FeSbO4 [Cmmm]
functional: r²SCAN+U
elastic constant (C44): 100 GPa
elastic constant (C55): 117 GPa
elastic constant (C66): 45.0 GPa

MgPd2As [Cmcm]
functional: v2-sregTM
density of states within about 0.2 eV of the Fermi level: 0.368 states/eV per atom

C₁₀H₁₀BrNS [No. 2]
functional: r²SCAN+rVV10
shear modulus: 4.6 GPa
Young's modulus: 12.3 GPa
Poisson ratio: 0.33
density: 1.73 g/cm³
hydrostatic bulk modulus: 11.8 GPa
universal anisotropy index: 2.5

BiSbF₈ [No. 11], holes
functional: HSE06 + spin-orbit coupling
highest power factor over relaxation time (300 K): 9.7 ×10¹⁰ W/(m K² s)
highest power factor over relaxation time (600 K): 17 ×10¹⁰ W/(m K² s)
highest power factor over relaxation time (900 K): 21 ×10¹⁰ W/(m K² s)

GdCu₂O₄ [No. 88]
functional: r²SCAN
hole mass (in the ab plane): 8.3 m_e
hole mass (along c): 4.0 m_e

Ba₅V₅O₁₄ [No. 164], +0.5% biaxial strain in the (0001) plane
functional: r²SCAN
volume: 14.6 Å³/atom

C₁₀H₈Cl₄O₆Pb [No. 15], v_H, site 8f at 0.23 0.42 0.75
functional: r²SCAN+rVV10 with HSE06 band edges
zero phonon line (hole capture at charge 0): 2.58 eV
relaxation energy (hole capture at charge 0): 1.70 eV

AgCu₂PS₄(010)/GST124(0001) interface
functional: r²SCAN+rVV10
work of separation: 0.276 J/m²
shortest distance across: 3.52 Å
interface dipole: 0.0531 eV

Sn₂ZrSiO₆ [No. 146]
functional: r²SCAN+rVV10
mean electron mass: 0.98 m_e

Ca₂YPt₇P₃ [No. 119]
functional: r²SCAN
field gradient Vzz (Ca): 0.42 ×10²¹ V/m²
field gradient's asymmetry (Ca): 0.57
quadrupole coupling size (Ca): 0.417 MHz
highest NQR line (Ca): 0.086 MHz
field gradient Vzz (Y): 0.30 ×10²¹ V/m²
field gradient's asymmetry (Y): 0.00

Rh₆Zn₅As [No. 71]
functional: r²SCAN
volume: 13.4 Å³/atom

Rb₄AmF₁₀ [No. 12]
functional: r²SCAN shifted to the HSE06 gap
refractive index at 589 nm (at 8° from a): 1.56
refractive index at 589 nm (nearly perpendicular to the ab plane): 1.57
refractive index at 589 nm (along b): 1.65

Ba₂PdAl [No. 160]
functional: r²SCAN+rVV10
density: 4.44 g/cm³

MgHf2Zr2 [C2/c]
functional: r²SCAN
mean interband ε2 from 800 to 2500 nm: 47

VW₂MnB₄ [No. 25], (100) surface plane, outermost layer WMnB₂, subsurface VWB₂
functional: r²SCAN
work function: 4.36 eV

Ti₃Co₅ [No. 65], +1% uniaxial strain along [001]
functional: LDA
net moment: 0.00 μB/atom

Mg₈TiSn₇N₁₆ [No. 166]
functional: Meep, on r²SCAN with the gap of HSE06
wire-grid extinction ratio at 193 nm: 37.8 dB
wire-grid transmittance at 193 nm: 13 %

Tm2OsB6 [Pbam]
functional: r²SCAN
states at Fermi level with spin-orbit coupling: 0.07 per eV per atom

BaSrIrO₄ [No. 107], recoil-free γ-ray resonance absorption by iridium-193
functional: r²SCAN
isomer shift against Ir metal (Ir): -1.31 mm/s

BaTlS6I [P-6m2]
functional: HSE06
shear modulus (Hill average): 4.22 GPa
Young's modulus (Hill average): 11.42 GPa
Poisson's ratio (Hill average): 0.354

Sc₈CSe₄S₃ [No. 166]
functional: r²SCAN
bulk modulus: 100 GPa

MgGa₂SnAs₄ [No. 121], Si_Ga
functional: r²SCAN+rVV10 with HSE06 band edges
transition level above valence band (+1/0): 1.16 eV
transition level below conduction band (+1/0): 0.01 eV

K₂Co(C₂O₄)₂·6H₂O [No. 14]
functional: r²SCAN+U+rVV10
electrons per atom (filled shells, K 3p): 6.0
band centre from the valence band top (filled shells, K 3p): -11.57 eV
electrons per atom (filled shells, Co 3d): 7.2
band centre from the valence band top (filled shells, Co 3d): -1.98 eV
electrons per atom (filled shells, H 1s): 0.4
band centre from the valence band top (filled shells, H 1s): -7.40 eV

Zr₃NiIr₂ZnGa₂ [No. 38]
functional: r²SCAN
volume: 16.6 Å³/atom